Computed values

* W3Ru (space group Pm-3n), on the lattice of Ta3Ru: r²SCAN DOS within ~0.2 eV of E$_{F}$ 1.117 states/eV per atom
* Bi$_{2}$OSr$_{4}$ (space group No. 11), holes: HSE06 with spin–orbit coupling highest power factor normalised by the relaxation time at room temperature 2.9 ×10¹⁰ W/(m K² s), highest power factor normalised by the relaxation time at 600 K 9.3 ×10¹⁰ W/(m K² s), highest power factor normalised by the relaxation time at 900 K 15 ×10¹⁰ W/(m K² s)
* AgBr$_{4}$GeNa (space group No. 74): HSE06 calculated E$_{g}$ 3.15 eV
* Zn3SSe2 (space group P3m1): SCAN cell volume per atom 21.5 Å³ per atom
* Rh6Zn5Al (space group Cmmm): r²SCAN elastic constant C$_{11}$ 337 GPa, elastic constant C$_{12}$ 106 GPa, elastic constant C$_{13}$ 156 GPa, elastic constant C$_{22}$ 336 GPa, elastic constant C$_{23}$ 156 GPa, elastic constant C$_{33}$ 285 GPa
* MgHgSe2 (space group P3m1), holes: r²SCAN with spin–orbit coupling (remark: The undoped crystal's own electrons and holes change the coefficient by 10 μV/K or more up to 10¹⁸ per cm³ at 600 K and up to 10¹⁹ at 900 K, and the second set's often at heavier doping and lower temperature too. Those values, of which some even have their sign reversed, hang on the gap, and on giving electrons and holes the same relaxation time. r2SCAN usually makes a gap too narrow. HSE06 gives these bands a gap of 1.03 eV) maximum S²σ/τ at room temperature for abs(S) ≥ 100 μV/K 6.8 ×10¹⁰ W/(m K² s)
* MoCo2 (space group Fd-3m): EAM (force field) cell volume per atom 13.0 Å³ per atom
* film of AlN(0001)B on 6H SiC(0001)A, fit 3: r²SCAN+rVV10 (remark: this method missed its lab check) valence band offset (AlN relative to SiC) -2.24 eV, conduction band offset (AlN relative to SiC) 0.30 eV
* HgSiN2 (space group Pna21): perturbation theory (r²SCAN) high-frequency dielectric constant ε$_{∞}$ used in the AMSET calculation 6.7
* Rb3NpPu2S6 (space group C2/m): HSE06 calculated E$_{g}$ 1.69 eV
* Na$_{2}$O$_{4}$SiSr (space group No. 121): SOGGA11 (remark: doubtful: it relaxed to a cell whose proportions differ from the given one's by over 8%) electron band mass 0.55 m0
* GaO$_{2}$Sn (space group No. 166): r²SCAN electric field gradient (EFG) V$_{zz}$ at oxygen nuclei -0.30 ×10²¹ V/m², oxygen electric field gradient (EFG) asymmetry parameter 0.00, unsigned quadrupole coupling constant (QCC) of O 0.185 MHz, max. NQR freq. (O) 0.056 MHz
* Na2SnGeP2 (space group P3m1): r²SCAN+rVV10 conduction-band density-of-states effective mass 1.1 m0, effective DOS N$_{c}$ (T = 300 K) 3e+19 cm⁻³, energy difference between the first and second conduction bands 0.76 eV, effective mass of holes 0.47 m0, density-of-states mass m$_{d}$* for holes 2.8 m0, effective density of states in the valence band at room temperature 1.2e+20 cm⁻³
* Ca3SrO4 (space group Cmmm): MACE-MPA-0 (machine-learned potential) Hill-averaged shear modulus G$_{H}$ 70.55 GPa, E$_{Hill}$ 172.1 GPa, ν$_{VRH}$ 0.220, aggregate compressional wave velocity V$_{P}$ 7.223 km/s, transverse elastic wave velocity in the polycrystal 4.328 km/s, θ$_{D}$ from elastic constants 578.3 K
* rhombohedral In5GaAlP7 (space group R3m), (0001) in-plane biaxial strain of +1.2%: PBEsol m$_{h}$* (harmonic average over directions) 0.168 m0, strain-induced change in total energy 3.037 meV per atom, average in-plane stress (tensile positive) 1.705 GPa
* Al$_{6}$AuGe$_{4}$Y$_{2}$ (space group No. 166): r²SCAN color coordinate L* 75, colour parameter a* 0.00, b* (CIELAB color) 2, CIELAB chroma C* 2